(110) tetragonal Cr2Al surface (I4/mmm), Cr2Al termination above Cr2Al; r²SCAN; surface relaxation Δz of the outer Cr atoms (relative to the slab center, outward positive) 0.02 Å; surface relaxation Δz of the outer Al atoms (relative to the slab center, outward positive) 0.10 Å
rhombohedral B12O15N2 (R32); r2SCAN, quasi-harmonic to first order; average Grüneisen parameter at 300 K (r2SCAN) 0.27; thermal pressure coefficient αK_T at 300 K calculated with r²SCAN 0.39 MPa/K
rhombohedral ZnAlSbTe (R3m); phonons at Γ and the response to a field (r2SCAN+rVV10); static dielectric constant εs (AMSET input) 11.1; effective polar-mode energy Epo 29 meV
orthorhombic La2GeSi3 (Imm2); r²SCAN; width of the energy range where the principal components of Re ε differ in sign 0.00 eV; interband ε2 averaged over 800–2500 nm 37
orthorhombic Sc3CoZn (Fmmm); r²SCAN; intraband plasma frequency 2.21 eV; rms band velocity at the Fermi level 2.46 ×10⁵ m/s; ρ0λ product 27.0 ×10⁻¹⁶ Ω m²; lowest Drude plasma frequency 1.63 eV; maximum plasma frequency 2.97 eV; figure of merit ρλ along the optimal transport axis 16.7 ×10⁻¹⁶ Ω m²
tetragonal stannic selenide (SnSe2) (I-42d); r2SCAN + spin-orbit coupling; energy separation between the VBM and the split-off band 0.34 eV; hole-band spin splitting 12 meV; valence-band spin-splitting strength αv 0.26 eV Å; CB spin splitting 0.00 meV; linear spin-splitting coefficient of the conduction band 0.09 eV Å
trigonal FeCu3C6N6 (P-31m); PET-OMat-S (machine-learned potential) (remark: doubtful: it relaxed to a cell whose proportions differ from the given one's by over 8%); E_f 0.22 eV/atom
hexagonal Ti4Al3 (P6/mmm), +4.5% shear strain between [1-100] and [0001]; HISS; softest optical mode frequency at q = 0 (negative if unstable) 150.2 cm⁻¹
Ba2YFe3O8 (P4/mmm); r2SCAN+U; one-dimensional rms displacement of Ba atoms at 298 K 0.075 Å; one-dimensional rms displacement of Y atoms at 298 K 0.068 Å; one-dimensional rms displacement of Fe atoms at 298 K 0.067 Å; one-dimensional rms displacement of O atoms at 298 K 0.081 Å
cubic gallium monophosphide, pair made of a Ga vacancy and interstitial H (V_Ga–H_i); HSE06 (remark: shallow levels aren't counted); highest stable charge state 0 e; minimum stable defect charge q -2 e
orthorhombic barium nickel tetrafluoride (BaNiF4) (Cmc21), (010) slab, F termination above F and Ba, from the bulk band edges; HSE06; surface ionization energy 8.25 eV
Ag2SbAlTe4 (I-4); HSE06; softest optical mode frequency at q = 0 (negative if unstable) 24.36 cm⁻¹